r2SCAN meta-GGA gives SrRh₂Zn₂ (space group I4/mmm) a perceptual lightness L* of 80, a CIELAB a* of 0.00, a b* coordinate in CIELAB colour space of 1 and a C*ab of 1.
r2SCAN meta-GGA predicts that MgIn (space group C2/m) has a perceptual lightness L* of 94, a CIELAB a* of -1, a b* coordinate in CIELAB colour space of -1 and a C*ab of 1.
r2SCAN meta-GGA gives YIrGa₃ (space group P2₁/m) a perceptual lightness L* of 77, a CIELAB a* of -2, a b* coordinate in CIELAB colour space of 0.00 and a C*ab of 2.
r2SCAN meta-GGA predicts that Mg₃Pd₄In₄ (space group Immm) has a perceptual lightness L* of 87, a CIELAB a* of 0.00, a b* coordinate in CIELAB colour space of 4 and a C*ab of 4.
r2SCAN meta-GGA gives LiPdIn₂ (space group Fm3̄m) a perceptual lightness L* of 81, a CIELAB a* of 0.00, a b* coordinate in CIELAB colour space of -8 and a C*ab of 8.
r2SCAN meta-GGA gives LaYPd₄In₂ (space group P6̄m2) a perceptual lightness L* of 69, a CIELAB a* of 19, a b* coordinate in CIELAB colour space of 1 and a C*ab of 19.
r2SCAN meta-GGA predicts that LaZn₃Ga₃ (space group P2₁/m) has a perceptual lightness L* of 84, a CIELAB a* of 0.00, a b* coordinate in CIELAB colour space of 0.00 and a C*ab of 0.00.
r2SCAN meta-GGA predicts that Au₄Sb (space group I4/m) has a perceptual lightness L* of 87, a CIELAB a* of -1, a b* coordinate in CIELAB colour space of 4 and a C*ab of 4.
r2SCAN meta-GGA gives La4Ni3Ag (space group Pmm2) a perceptual lightness L* of 78, a CIELAB a* of 1, a b* coordinate in CIELAB colour space of 1 and a C*ab of 2.
r2SCAN meta-GGA predicts that Pt₂TiAl (space group I4/mmm) has a perceptual lightness L* of 74, a CIELAB a* of 3, a b* coordinate in CIELAB colour space of -1 and a C*ab of 3.
r2SCAN meta-GGA predicts that RuRhAl₂ (space group P4/mmm) has a perceptual lightness L* of 70, a CIELAB a* of -4, a b* coordinate in CIELAB colour space of -2 and a C*ab of 5.
r2SCAN meta-GGA predicts that SrAu₂In (space group P6₃/mmc) has a perceptual lightness L* of 81, a CIELAB a* of 7, a b* coordinate in CIELAB colour space of 9 and a C*ab of 11.
r²SCAN+rVV10 gives AuGeTe (space group P21/c) a perceptual lightness L* of 77, a CIELAB a* of 0.00, a b* coordinate in CIELAB colour space of -1 and a C*ab of 1.
r2SCAN meta-GGA gives Mn₂FeB₂ (space group Cmmm) a perceptual lightness L* of 79, a CIELAB a* of 1, a b* coordinate in CIELAB colour space of 6 and a C*ab of 6.
r²SCAN+rVV10 predicts that Ba4Se2BrCl (space group P2/m) has a perceptual lightness L* of 24, a CIELAB a* of 42, a b* coordinate in CIELAB colour space of -1 and a C*ab of 42.
r2SCAN meta-GGA predicts that Lu₃GaSe₂ (space group Immm) has a perceptual lightness L* of 67, a CIELAB a* of 3, a b* coordinate in CIELAB colour space of 3 and a C*ab of 4.